{"compound": "BaSrCa4", "space_group": "F-43m", "method": "DFT-r2SCAN", "energy above the ground-state hull [meV per atom]": 0.0, "atomisation energy per atom [eV per atom]": 2.04, "DOS(EF) [per eV per atom]": 0.38, "γ_band [mJ/(mol K²)]": 5.34, "mass density [g/cm^3]": 2.08}
{"compound": "Ag3Y3TeS8", "space_group": "R-3m", "method": "DFT-r2SCAN", "vibrational contribution to the entropy at 50 K [J/(mol K)]": 111, "vibrational contribution to the entropy at 100 K [J/(mol K)]": 243, "vibrational contribution to the entropy at 200 K [J/(mol K)]": 444, "vibrational contribution to the entropy at 298 K [J/(mol K)]": 580, "vibrational contribution to the entropy at 600 K [J/(mol K)]": 834, "vibrational contribution to the entropy at 1000 K [J/(mol K)]": 1023}
{"compound": "KInBr4", "space_group": "Pnna", "method": "r2SCAN+rVV10", "constant-volume heat capacity at 50 K [J/(mol K)]": 87.0, "constant-volume heat capacity at 100 K [J/(mol K)]": 121.8, "constant-volume heat capacity at 200 K [J/(mol K)]": 141.0, "constant-volume heat capacity at 298 K [J/(mol K)]": 145.2, "constant-volume heat capacity at 600 K [J/(mol K)]": 148.8, "constant-volume heat capacity at 1000 K [J/(mol K)]": 149.4}
{"compound": "HfTiNb2Ge2", "space_group": "I4mm", "method": "PBEsol+DMFT", "Sommerfeld constant [mJ/(mol K²)]": 8.358}
{"compound": "BiGa2Mg5", "space_group": "I4/mcm", "method": "DFT-r2SCAN", "energy above the ground-state hull [meV per atom]": 75, "atomisation energy per atom [eV per atom]": 2.20, "DOS(EF) [per eV per atom]": 0.41, "γ_band [mJ/(mol K²)]": 7.84, "mass density [g/cm^3]": 4.36, "DFT+SOC formation energy [eV per atom]": -0.127}
{"compound": "AlHf2Ge3", "space_group": "Amm2", "method": "DFT-r2SCAN", "energy above the ground-state hull [meV per atom]": 0.0, "atomisation energy per atom [eV per atom]": 5.17, "DOS(EF) [per eV per atom]": 0.23, "γ_band [mJ/(mol K²)]": 3.24, "mass density [g/cm^3]": 9.44, "DFT+SOC formation energy [eV per atom]": -0.515}
{"compound": "face-centered cubic Rh", "measured": "standard entropy = 31.6 J/(mol K) (298.15 K)", "method": "DFT-r2SCAN", "vibrational contribution to the entropy at 50 K [J/(mol K)]": 1.8, "vibrational contribution to the entropy at 100 K [J/(mol K)]": 8.9, "vibrational contribution to the entropy at 200 K [J/(mol K)]": 22.1, "vibrational contribution to the entropy at 298 K [J/(mol K)]": 31.2, "vibrational contribution to the entropy at 600 K [J/(mol K)]": 48.1, "vibrational contribution to the entropy at 1000 K [J/(mol K)]": 60.7}
{"compound": "CuZr2As4", "space_group": "P-4m2", "method": "DFT-r2SCAN", "energy above the ground-state hull [meV per atom]": 23, "atomisation energy per atom [eV per atom]": 4.62, "DOS(EF) [per eV per atom]": 0.20, "γ_band [mJ/(mol K²)]": 3.29, "mass density [g/cm^3]": 6.98}
{"compound": "MoMgN2", "space_group": "P63/mmc", "system": "at a pressure of 6 GPa", "method": "DFT-r2SCAN", "softest optical mode frequency at q = 0 (negative if unstable) [cm-1]": 130.5, "coefficient of linear expansion at 300 K averaged over the three principal axes [ppm/°C]": 4.771, "linear thermal expansion coefficient perpendicular to the c axis at 300 K [ppm/°C]": 4.576, "linear expansion coefficient α∥c at 300 K [ppm/°C]": 5.159, "mode-averaged Grüneisen parameter at T = 300 K": 1.443, "constant-pressure heat capacity at 300 K [J/(mol K)]": 66.20}
{"compound": "CoRu7", "space_group": "Fm-3m", "method": "PBEsol+DMFT", "Sommerfeld constant [mJ/(mol K²)]": 24.272}
{"compound": "UCaLi2Te4", "space_group": "P2/m", "method": "r2SCAN+rVV10", "energy above the ground-state hull [meV per atom]": 44, "atomisation energy per atom [eV per atom]": 3.95, "DOS(EF) [per eV per atom]": 0.24, "γ_band [mJ/(mol K²)]": 4.48, "mass density [g/cm^3]": 5.73, "DFT+SOC formation energy [eV per atom]": -1.267}
{"compound": "amorphous In45Ga28Ge27 oxide", "method": "r2SCAN+rVV10", "remark": "a learned potential made the glass", "vibrational entropy (300 K) [k_B per atom]": 2.44, "vibrational zero-point energy [meV per atom]": 69.1}
{"compound": "Sn4Ga2Ca3", "space_group": "C2/m", "method": "DFT-r2SCAN", "energy above the ground-state hull [meV per atom]": 97, "atomisation energy per atom [eV per atom]": 3.26, "DOS(EF) [per eV per atom]": 0.36, "γ_band [mJ/(mol K²)]": 7.74, "mass density [g/cm^3]": 4.93, "DFT+SOC formation energy [eV per atom]": -0.486}
{"compound": "LaPd2Si", "space_group": "Pnma", "method": "DFT-r2SCAN", "energy above the ground-state hull [meV per atom]": 17, "atomisation energy per atom [eV per atom]": 5.14, "DOS(EF) [per eV per atom]": 0.39, "γ_band [mJ/(mol K²)]": 3.72, "mass density [g/cm^3]": 8.21}
{"compound": "CaSc2O4", "space_group": "Pnma", "method": "r2SCAN, harmonic, at constant volume", "molar heat capacity at constant volume at 298 K (harmonic, r²SCAN) [J/(mol K)]": 136.5}
{"compound": "Zn3Ca4Ge", "space_group": "R-3m", "method": "DFT-r2SCAN", "energy above the ground-state hull [meV per atom]": 99, "atomisation energy per atom [eV per atom]": 2.43, "DOS(EF) [per eV per atom]": 0.65, "γ_band [mJ/(mol K²)]": 12.24, "mass density [g/cm^3]": 3.70}
{"compound": "WIr3Ni4", "space_group": "I4/mmm", "method": "PBEsol+DMFT", "Sommerfeld constant [mJ/(mol K²)]": 19.080}
{"compound": "CaAg2P4O12", "space_group": "P4/nbm", "method": "DFT-r2SCAN", "vibrational contribution to the entropy at 50 K [J/(mol K)]": 38, "vibrational contribution to the entropy at 100 K [J/(mol K)]": 112, "vibrational contribution to the entropy at 200 K [J/(mol K)]": 251, "vibrational contribution to the entropy at 298 K [J/(mol K)]": 365, "vibrational contribution to the entropy at 600 K [J/(mol K)]": 619, "vibrational contribution to the entropy at 1000 K [J/(mol K)]": 840}
{"compound": "V4W5Mo", "space_group": "P4/mmm", "method": "DFT-r2SCAN", "energy above the ground-state hull [meV per atom]": 19, "atomisation energy per atom [eV per atom]": 6.50, "DOS(EF) [per eV per atom]": 0.59, "γ_band [mJ/(mol K²)]": 13.9, "mass density [g/cm^3]": 13.78, "DFT+SOC formation energy [eV per atom]": -0.073}
{"compound": "Er4Ba3O9", "space_group": "R32", "method": "DFT-r2SCAN", "constant-volume heat capacity at 50 K [J/(mol K)]": 96, "constant-volume heat capacity at 100 K [J/(mol K)]": 194, "constant-volume heat capacity at 200 K [J/(mol K)]": 298, "constant-volume heat capacity at 298 K [J/(mol K)]": 342, "constant-volume heat capacity at 600 K [J/(mol K)]": 382, "constant-volume heat capacity at 1000 K [J/(mol K)]": 394}
{"compound": "Sc2CoO", "space_group": "R-3m", "method": "PBEsol+DMFT", "Sommerfeld constant [mJ/(mol K²)]": 8.536}
{"compound": "NbZr3C4", "space_group": "R-3m", "method": "r2SCAN, harmonic", "upper-to-lower edge frequency ratio of the lowest phonon band gap (r2SCAN, 1 if no gap)": 1.36, "zero-point energy EZP from r2SCAN phonons [meV per atom]": 69.7, "vibrational entropy S_vib at 298 K (r2SCAN) [J/(mol K)]": 136.0}
{"compound": "RuMg2Ca", "space_group": "Cmcm", "method": "DFT-r2SCAN", "energy above the ground-state hull [meV per atom]": 135, "atomisation energy per atom [eV per atom]": 2.93, "DOS(EF) [per eV per atom]": 0.44, "γ_band [mJ/(mol K²)]": 4.16, "mass density [g/cm^3]": 3.57}
{"compound": "PtVTa2", "space_group": "P42/mmc", "method": "DFT-r2SCAN", "energy above the ground-state hull [meV per atom]": 19, "atomisation energy per atom [eV per atom]": 7.02, "DOS(EF) [per eV per atom]": 0.72, "γ_band [mJ/(mol K²)]": 6.76, "mass density [g/cm^3]": 15.42, "DFT+SOC formation energy [eV per atom]": -0.465}
{"compound": "AuLa2Te", "space_group": "Cmcm", "method": "r2SCAN+rVV10", "energy above the ground-state hull [meV per atom]": 61, "atomisation energy per atom [eV per atom]": 4.99, "DOS(EF) [per eV per atom]": 0.76, "γ_band [mJ/(mol K²)]": 7.20, "mass density [g/cm^3]": 8.15, "DFT+SOC formation energy [eV per atom]": -1.305}
{"compound": "RuO7N2", "space_group": "P4bm", "method": "PET-OMat, harmonic, at constant volume, on a structure that the potential relaxed and DFT didn't", "MLIP harmonic CV(298 K) [J/(mol K)]": 154}
{"compound": "HfZr3Si2", "space_group": "Fmm2", "method": "DFT-r2SCAN", "energy above the ground-state hull [meV per atom]": 3, "atomisation energy per atom [eV per atom]": 6.28, "DOS(EF) [per eV per atom]": 0.44, "γ_band [mJ/(mol K²)]": 6.24, "mass density [g/cm^3]": 7.33, "DFT+SOC formation energy [eV per atom]": -0.815}
{"compound": "Sc4AsSeS2", "space_group": "P2/m", "method": "DFT-r2SCAN", "energy above the ground-state hull [meV per atom]": 22, "atomisation energy per atom [eV per atom]": 5.35, "DOS(EF) [per eV per atom]": 0.46, "γ_band [mJ/(mol K²)]": 8.72, "mass density [g/cm^3]": 4.34}
{"compound": "K2PtN4O8Br2", "space_group": "P21/c", "method": "DFT-r2SCAN", "constant-volume heat capacity at 50 K [J/(mol K)]": 105, "constant-volume heat capacity at 100 K [J/(mol K)]": 194, "constant-volume heat capacity at 200 K [J/(mol K)]": 269, "constant-volume heat capacity at 298 K [J/(mol K)]": 304, "constant-volume heat capacity at 600 K [J/(mol K)]": 366, "constant-volume heat capacity at 1000 K [J/(mol K)]": 398}
{"compound": "Mg2Li7", "space_group": "P-31m", "method": "r2SCAN, harmonic, at constant volume", "molar heat capacity at constant volume at 298 K (harmonic, r²SCAN) [J/(mol K)]": 202.5}
{"compound": "SnMgF6", "space_group": "R-3", "method": "DFT-r2SCAN", "constant-volume heat capacity at 50 K [J/(mol K)]": 29.6, "constant-volume heat capacity at 100 K [J/(mol K)]": 77.6, "constant-volume heat capacity at 200 K [J/(mol K)]": 135.2, "constant-volume heat capacity at 298 K [J/(mol K)]": 162.4, "constant-volume heat capacity at 600 K [J/(mol K)]": 188.8, "constant-volume heat capacity at 1000 K [J/(mol K)]": 195.2}
{"compound": "MgCu2Zn", "space_group": "P4/mmm", "method": "DFT-r2SCAN", "energy above the ground-state hull [meV per atom]": 69, "atomisation energy per atom [eV per atom]": 2.84, "DOS(EF) [per eV per atom]": 0.25, "γ_band [mJ/(mol K²)]": 2.32, "mass density [g/cm^3]": 6.54}